DFT results

Q: What does PBE give for TmNi2Be3 [P6/mmm] (remark: 4f moments left out)?
A: The magnetic moment per formula unit is 0.00 μB.

Q: What does r2SCAN give for InAlO3 [P6_3/mmc]?
A: The magnetic moment per formula unit is 0.00 μB.